DFT results

## CrMgSr2N4 (space group Pmmn), electrons
r²SCAN + spin-orbit coupling results
remark: The undoped crystal's own electrons and holes change the coefficient by 10 μV/K or more up to 10¹⁸ per cm³ at 900 K, and the second set's often at heavier doping and lower temperature too. Those values hang on the gap, and on giving electrons and holes the same relaxation time. r2SCAN usually makes a gap too narrow. HSE06 gives these bands a gap of 1.97 eV
S (300 K, doping 1e+18 cm⁻³): -580 μV/K
S (300 K, doping 1e+19 cm⁻³): -383 μV/K
S (300 K, doping 1e+20 cm⁻³): -192 μV/K
S (300 K, doping 1e+21 cm⁻³): -45 μV/K

## C40 tungsten silicide, holes
r²SCAN + spin-orbit coupling results
remark: The undoped crystal's own electrons and holes change the coefficient by 10 μV/K or more up to 10¹⁹ per cm³ at 300 K, up to 10²⁰ at 600 K and up to 10²⁰ at 900 K, and the second set's often at heavier doping and lower temperature too. Those values, of which some even have their sign reversed, hang on the gap, and on giving electrons and holes the same relaxation time. HSE06 gives these bands a gap of 0.41 eV
S (300 K, doping 1e+18 cm⁻³): 31 μV/K
S (300 K, doping 1e+19 cm⁻³): 229 μV/K
S (300 K, doping 1e+20 cm⁻³): 125 μV/K
S (300 K, doping 1e+21 cm⁻³): 45 μV/K

## SiO2 (space group P21/c), electrons
HSE06 + spin-orbit coupling results
S (300 K, doping 1e+18 cm⁻³): -413 μV/K
S (300 K, doping 1e+19 cm⁻³): -221 μV/K
S (300 K, doping 1e+20 cm⁻³): -72 μV/K

## UCd2O5 (space group C2/c), electrons
HSE06 + spin-orbit coupling results
remark: The electrons are so heavy that they may hop rather than move in bands, which the calculation assumes
S (300 K, doping 1e+18 cm⁻³): -792 μV/K
S (300 K, doping 1e+19 cm⁻³): -594 μV/K
S (300 K, doping 1e+20 cm⁻³): -395 μV/K
S (300 K, doping 1e+21 cm⁻³): -191 μV/K

## zircon-type lutetium vanadate, electrons
HSE06 + spin-orbit coupling results
S (300 K, doping 1e+18 cm⁻³): -511 μV/K
S (300 K, doping 1e+19 cm⁻³): -315 μV/K
S (300 K, doping 1e+20 cm⁻³): -137 μV/K
S (300 K, doping 1e+21 cm⁻³): -36 μV/K

## MgTiTeO6 (space group P-31c), holes
r²SCAN + spin-orbit coupling results
remark: The holes are so heavy that they may hop rather than move in bands, which the calculation assumes
S (300 K, doping 1e+18 cm⁻³): 835 μV/K
S (300 K, doping 1e+19 cm⁻³): 637 μV/K
S (300 K, doping 1e+20 cm⁻³): 439 μV/K
S (300 K, doping 1e+21 cm⁻³): 242 μV/K

## Rb2SrP2O7 (space group C2/c), holes
r²SCAN + spin-orbit coupling results
remark: The holes are so heavy that they may hop rather than move in bands, which the calculation assumes
S (300 K, doping 1e+18 cm⁻³): 709 μV/K
S (300 K, doping 1e+19 cm⁻³): 511 μV/K
S (300 K, doping 1e+20 cm⁻³): 315 μV/K
S (300 K, doping 1e+21 cm⁻³): 140 μV/K

## monoclinic silicon monoarsenide, electrons
HSE06 + spin-orbit coupling results
S (300 K, doping 1e+18 cm⁻³): -492 μV/K
S (300 K, doping 1e+19 cm⁻³): -299 μV/K
S (300 K, doping 1e+20 cm⁻³): -144 μV/K
S (300 K, doping 1e+21 cm⁻³): -62 μV/K

## In2Se2S (space group C2/m), electrons
HSE06 + spin-orbit coupling results
S (300 K, doping 1e+18 cm⁻³): -265 μV/K
S (300 K, doping 1e+19 cm⁻³): -102 μV/K
S (300 K, doping 1e+20 cm⁻³): -59 μV/K

## elpasolite-type N2H8NaGaF6, electrons
HSE06 + spin-orbit coupling results
S (300 K, doping 1e+18 cm⁻³): -414 μV/K
S (300 K, doping 1e+19 cm⁻³): -223 μV/K
S (300 K, doping 1e+20 cm⁻³): -74 μV/K

## Mg2AuGaSe4 (space group I-42m), holes
r²SCAN + spin-orbit coupling results
remark: The undoped crystal's own electrons and holes change the coefficient by 10 μV/K or more up to 10¹⁸ per cm³ at 900 K, and the second set's often at heavier doping and lower temperature too. Those values hang on the gap, and on giving electrons and holes the same relaxation time. r2SCAN usually makes a gap too narrow. HSE06 gives these bands a gap of 1.85 eV
S (300 K, doping 1e+18 cm⁻³): 736 μV/K
S (300 K, doping 1e+19 cm⁻³): 538 μV/K
S (300 K, doping 1e+20 cm⁻³): 343 μV/K
S (300 K, doping 1e+21 cm⁻³): 155 μV/K

## Li3In2(PO4)3 (trilithium diindium tris(phosphate)) (space group R-3), holes
HSE06 + spin-orbit coupling results
remark: The holes are so heavy that they may hop rather than move in bands, which the calculation assumes
S (300 K, doping 1e+18 cm⁻³): 748 μV/K
S (300 K, doping 1e+19 cm⁻³): 549 μV/K
S (300 K, doping 1e+20 cm⁻³): 351 μV/K
S (300 K, doping 1e+21 cm⁻³): 153 μV/K

## GaCdON (space group Pca21), electrons
HSE06 + spin-orbit coupling results
S (300 K, doping 1e+18 cm⁻³): -282 μV/K
S (300 K, doping 1e+19 cm⁻³): -113 μV/K
S (300 K, doping 1e+20 cm⁻³): -31 μV/K

## Rb2U2O7 (rubidium diuranate) (space group P21/c), holes
r²SCAN + spin-orbit coupling results
S (300 K, doping 1e+18 cm⁻³): 640 μV/K
S (300 K, doping 1e+19 cm⁻³): 442 μV/K
S (300 K, doping 1e+20 cm⁻³): 249 μV/K
S (300 K, doping 1e+21 cm⁻³): 85 μV/K

## CoAsS (cobalt arsenide sulfide) (space group P213), electrons
HSE06 + spin-orbit coupling results
S (300 K, doping 1e+18 cm⁻³): -675 μV/K
S (300 K, doping 1e+19 cm⁻³): -477 μV/K
S (300 K, doping 1e+20 cm⁻³): -280 μV/K
S (300 K, doping 1e+21 cm⁻³): -106 μV/K

## C8H4O4Sn (space group C2), electrons
r²SCAN + spin-orbit coupling results
S (300 K, doping 1e+18 cm⁻³): -657 μV/K
S (300 K, doping 1e+19 cm⁻³): -458 μV/K
S (300 K, doping 1e+20 cm⁻³): -260 μV/K
S (300 K, doping 1e+21 cm⁻³): -65 μV/K

## SrZr4As6O24 (space group R-3), electrons
r²SCAN + spin-orbit coupling results
S (300 K, doping 1e+18 cm⁻³): -678 μV/K
S (300 K, doping 1e+19 cm⁻³): -480 μV/K
S (300 K, doping 1e+20 cm⁻³): -281 μV/K
S (300 K, doping 1e+21 cm⁻³): -80 μV/K

## ordered Ga0.5Al0.5O (space group R-3m), holes
r²SCAN + spin-orbit coupling results
remark: The undoped crystal's own electrons and holes change the coefficient by 10 μV/K or more up to 10¹⁹ per cm³ at 300 K, up to 10²⁰ at 600 K and up to 10²⁰ at 900 K, and the second set's often at heavier doping and lower temperature too. Those values hang on the overlap, and on giving electrons and holes the same relaxation time. r2SCAN can close a real gap. HSE06 gives these bands a gap of 0.08 eV
S (300 K, doping 1e+18 cm⁻³): 73 μV/K
S (300 K, doping 1e+19 cm⁻³): 77 μV/K
S (300 K, doping 1e+20 cm⁻³): 34 μV/K

## Sr4SbNTe (space group Cmcm), holes
r²SCAN + spin-orbit coupling results
remark: The undoped crystal's own electrons and holes change the coefficient by 10 μV/K or more up to 10¹⁹ per cm³ at 900 K, and the second set's often at heavier doping and lower temperature too. Those values hang on the gap, and on giving electrons and holes the same relaxation time. r2SCAN usually makes a gap too narrow. HSE06 gives these bands a gap of 1.09 eV
S (300 K, doping 1e+18 cm⁻³): 459 μV/K
S (300 K, doping 1e+19 cm⁻³): 272 μV/K
S (300 K, doping 1e+20 cm⁻³): 123 μV/K
S (300 K, doping 1e+21 cm⁻³): 36 μV/K

## Ir5Hf3B2 (space group P4/mbm), holes
r²SCAN + spin-orbit coupling results
remark: The undoped crystal's own electrons and holes change the coefficient by 10 μV/K or more up to 10²¹ per cm³ at 300 K, up to 10²¹ at 600 K and up to 10²¹ at 900 K, and the second set's often at heavier doping and lower temperature too. Those values, of which some even have their sign reversed, hang on the overlap, and on giving electrons and holes the same relaxation time. r2SCAN can close a real gap. HSE06 gives these bands no gap
S (300 K, doping 1e+18 cm⁻³): 0 μV/K
S (300 K, doping 1e+19 cm⁻³): 0 μV/K
S (300 K, doping 1e+20 cm⁻³): 0 μV/K
S (300 K, doping 1e+21 cm⁻³): 0 μV/K

## beta-RuP4 (space group P-1), electrons
r²SCAN + spin-orbit coupling results
remark: The undoped crystal's own electrons and holes change the coefficient by 10 μV/K or more up to 10¹⁸ per cm³ at 900 K, and the second set's often at heavier doping and lower temperature too. Those values hang on the gap, and on giving electrons and holes the same relaxation time. r2SCAN usually makes a gap too narrow. HSE06 gives these bands a gap of 1.92 eV
S (300 K, doping 1e+18 cm⁻³): -485 μV/K
S (300 K, doping 1e+19 cm⁻³): -293 μV/K
S (300 K, doping 1e+20 cm⁻³): -144 μV/K
S (300 K, doping 1e+21 cm⁻³): -66 μV/K

## elpasolite YNaRb2F6, holes
r²SCAN + spin-orbit coupling results
remark: The holes are so heavy that they may hop rather than move in bands, which the calculation assumes
S (300 K, doping 1e+18 cm⁻³): 834 μV/K
S (300 K, doping 1e+19 cm⁻³): 636 μV/K
S (300 K, doping 1e+20 cm⁻³): 437 μV/K
S (300 K, doping 1e+21 cm⁻³): 237 μV/K

## Tl2C2O4 (thallous oxalate) (space group P21/c), electrons
HSE06 + spin-orbit coupling results
S (300 K, doping 1e+18 cm⁻³): -604 μV/K
S (300 K, doping 1e+19 cm⁻³): -408 μV/K
S (300 K, doping 1e+20 cm⁻³): -227 μV/K
S (300 K, doping 1e+21 cm⁻³): -96 μV/K

## TaScBa2S6 (space group P21/c), holes
HSE06 + spin-orbit coupling results
S (300 K, doping 1e+18 cm⁻³): 587 μV/K
S (300 K, doping 1e+19 cm⁻³): 398 μV/K
S (300 K, doping 1e+20 cm⁻³): 241 μV/K
S (300 K, doping 1e+21 cm⁻³): 102 μV/K